{"formula": "GaTeBr3Cl4", "sg": "No. 198", "xc": "r²SCAN+D4", "unit cell volume [Å³]": 1234, "number of formula units Z": 4}
{"formula": "C9H24Al2N2", "sg": "No. 13", "xc": "r²SCAN+rVV10", "unit cell volume (Z = 2) [Å³]": 626.0}